Calculated properties

PET-OMat-S+D3(BJ) (machine-learned potential) run on BeZn2SeTe2 in P3m1, no. 156 finished: unit cell volume = 144.9 Å³, number of formula units Z = 1
PBEsol run on Ca2Ni in Pnma finished: unit cell volume (Z = 4) = 332.3 Å³
rVV10 run on C6BrI2N3O6 in C2, no. 5 finished: unit cell volume (Z = 2) = 649.2 Å³
GFN1-xTB (tight binding) run on Pb3CaTe4 in Cmmm, no. 65 finished: unit cell volume (Z = 2) = 461.5 Å³
PET-OMat-S (machine-learned potential) run on CaMgCo4 in F-43m, no. 216 finished: unit cell volume = 348.9 Å³, number of atoms in the cell = 24, volume per atom = 14.54 Å³
MACE-MPA-0 (machine-learned potential) run on SnPb3Se4 in Pm-3m, no. 221 finished: unit cell volume = 236.8 Å³, number of formula units Z = 1
r2SCAN+rVV10 run on HgHfS3 in C2/m, no. 12 finished: unit cell volume = 469.2 Å³, number of atoms in the cell = 20
r2SCAN+D4 run on Bi2O2Te in I4/mmm finished: unit cell volume = 200.5 Å³, number of formula units Z = 2
HSE06 run on CsZnAs in P63/mmc, no. 194 finished: unit cell volume = 187.6 Å³, number of atoms in the cell = 6
r2SCAN run on NpBi3 in Pm-3m finished: unit cell volume = 121.1 Å³, number of atoms in the cell = 4
r2SCAN+U+rVV10 run on NiClF2 in R-3m, no. 166 finished: unit cell volume (hexagonal axes) = 197.0 Å³, number of formula units Z = 3
EAM (force field) run on Co5Cu3Al2 in Pm, no. 6 finished: unit cell volume = 122.3 Å³, number of atoms in the cell = 10